Sb2SnTe5 (P1, no. 1) by rev-vdW-DF2 => unit cell volume 298.2 Å³, number of formula units Z 1, volume per atom 37.27 Å³
YAuOS (Cmme, no. 67) by HSE06 => unit cell volume (16 atoms) 282.8 Å³
CaMg3Sc2Ag6 (I4mm, no. 107) by r2SCAN => unit cell volume (Z = 2) 478.0 Å³
K2Cu2ThS4 (C2/m, no. 12) by HSE06 => unit cell volume (Z = 2) 421.7 Å³
Cu2GeTeS2 (Imm2, no. 44) by HSE06 => unit cell volume (Z = 2) 255.0 Å³
molybdenum triboride (R-3m, no. 166) by r2SCAN => unit cell volume (hexagonal axes) 203.5 Å³, number of atoms in the cell 24
Au2CoSn (P4/mmm, no. 123) by r2SCAN => unit cell volume (4 atoms) 71.57 Å³
Rb2CoPdF6 (Fm-3m) by r2SCAN+U => unit cell volume (40 atoms) 604.8 Å³